According to r²SCAN, the 119Sn Mössbauer parameters of monoclinic barium tin vanadium oxide Ba3Sn2VO9 [C2/m, no. 12] has an isomeric shift of Sn referred to CaSnO3 or SnO2 of 0.07 mm/s, a tin quadrupole splitting Δ of -0.24 mm/s, an EFG tensor eigenvalue V_zz for Sn of 2.92 ×10²¹ V/m² and an asymmetry parameter of the electric field gradient at Sn of 0.02.

According to r²SCAN, the 119Sn Mössbauer spectrum of TaIrSn [F-43m] has an isomeric shift of Sn referred to CaSnO3 or SnO2 of 1.30 mm/s and a tin quadrupole splitting Δ of 0.00 mm/s.

According to r2SCAN+rVV10, the 119Sn Mössbauer parameters of orthorhombic yttrium silver tin telluride YAgSnTe3 [Cmcm, no. 63] has an isomeric shift of Sn referred to CaSnO3 or SnO2 of 3.75 mm/s, a tin quadrupole splitting Δ of 0.38 mm/s, an EFG tensor eigenvalue V_zz for Sn of -4.55 ×10²¹ V/m² and an asymmetry parameter of the electric field gradient at Sn of 0.04.

At the r²SCAN level, the 119Sn Mössbauer parameters of orthorhombic barium tin nitride Ba2SnN2 [Cmce, no. 64] shows an isomeric shift of Sn referred to CaSnO3 or SnO2 of 1.87 mm/s, a tin quadrupole splitting Δ of -2.06 mm/s, an EFG tensor eigenvalue V_zz for Sn of 24.6 ×10²¹ V/m² and an asymmetry parameter of the electric field gradient at Sn of 0.23.

According to r²SCAN, the 119Sn Mössbauer spectrum of Ca3Ag2Sn [P-3m1] has an isomeric shift of Sn referred to CaSnO3 or SnO2 of 1.96 mm/s and a tin quadrupole splitting Δ of 0.02 mm/s.

According to r²SCAN, the 119Sn Mössbauer spectrum of Pd2AgSn [Fm-3m] has an isomeric shift of Sn referred to CaSnO3 or SnO2 of 1.52 mm/s and a tin quadrupole splitting Δ of 0.00 mm/s.

According to r2SCAN+rVV10, the 119Sn Mössbauer parameters of triclinic CsKSnTeSe2 [P-1, no. 2] has an isomeric shift of Sn referred to CaSnO3 or SnO2 of 1.62 mm/s, a tin quadrupole splitting Δ of -1.18 mm/s, an EFG tensor eigenvalue V_zz for Sn of 12.9 ×10²¹ V/m² and an asymmetry parameter of the electric field gradient at Sn of 0.82.

According to r²SCAN, the 119Sn Mössbauer parameters of hexagonal lanthanum tin arsenide La5Sn3As [P6_3/mcm, no. 193] has an isomeric shift of Sn referred to CaSnO3 or SnO2 of 1.91 mm/s, a tin quadrupole splitting Δ of -0.90 mm/s, an EFG tensor eigenvalue V_zz for Sn of 10.8 ×10²¹ V/m² and an asymmetry parameter of the electric field gradient at Sn of 0.01.

According to r²SCAN, the 119Sn Mössbauer parameters of tetragonal intermetallic Sr3Sn2 [P4/mbm, no. 127] has an isomeric shift of Sn referred to CaSnO3 or SnO2 of 1.98 mm/s.

At the r2SCAN+rVV10 level, the 119Sn Mössbauer spectrum of BaZnSn2Se6 [C2/c] shows an isomeric shift of Sn referred to CaSnO3 or SnO2 of 1.70 mm/s, a tin quadrupole splitting Δ of -1.32 mm/s, an EFG tensor eigenvalue V_zz for Sn of 14.7 ×10²¹ V/m² and an asymmetry parameter of the electric field gradient at Sn of 0.74.

According to r²SCAN, the 119Sn Mössbauer parameters of rhombohedral rubidium thallium tin oxide Rb3Tl3SnO8 [R-3m, no. 166] has an isomeric shift of Sn referred to CaSnO3 or SnO2 of 0.34 mm/s, a tin quadrupole splitting Δ of -0.44 mm/s, an EFG tensor eigenvalue V_zz for Sn of 5.32 ×10²¹ V/m² and an asymmetry parameter of the electric field gradient at Sn of 0.00.

At the r²SCAN level, the 119Sn Mössbauer parameters of monoclinic Ni3SnSe2S2 [C2, no. 5] shows an isomeric shift of Sn referred to CaSnO3 or SnO2 of 2.16 mm/s, a tin quadrupole splitting Δ of -0.24 mm/s, an EFG tensor eigenvalue V_zz for Sn of 2.93 ×10²¹ V/m² and an asymmetry parameter of the electric field gradient at Sn of 0.13.

At the r2SCAN+rVV10 level, the 119Sn Mössbauer parameters of monoclinic indium tin selenide In2SnSe4 [C2/m, no. 12] shows an isomeric shift of Sn referred to CaSnO3 or SnO2 of 3.80 mm/s, a tin quadrupole splitting Δ of -0.27 mm/s, an EFG tensor eigenvalue V_zz for Sn of 3.19 ×10²¹ V/m² and an asymmetry parameter of the electric field gradient at Sn of 0.48.

At the r²SCAN level, the 119Sn Mössbauer spectrum of BaIrSn [C2/m] shows an isomeric shift of Sn referred to CaSnO3 or SnO2 of 1.88 mm/s, a tin quadrupole splitting Δ of -1.61 mm/s, an EFG tensor eigenvalue V_zz for Sn of 18.0 ×10²¹ V/m² and an asymmetry parameter of the electric field gradient at Sn of 0.69.

At the r2SCAN+rVV10 level, the 119Sn Mössbauer spectrum of AgSnSeS [P4mm] shows an isomeric shift of Sn referred to CaSnO3 or SnO2 of 2.57 mm/s, a tin quadrupole splitting Δ of 1.07 mm/s, an EFG tensor eigenvalue V_zz for Sn of -12.9 ×10²¹ V/m² and an asymmetry parameter of the electric field gradient at Sn of 0.00.

At the r²SCAN level, the 119Sn Mössbauer parameters of monoclinic MgSnGe2O6 [C2/c, no. 15] shows an isomeric shift of Sn referred to CaSnO3 or SnO2 of 3.04 mm/s, a tin quadrupole splitting Δ of 2.11 mm/s, an EFG tensor eigenvalue V_zz for Sn of -25.3 ×10²¹ V/m² and an asymmetry parameter of the electric field gradient at Sn of 0.19.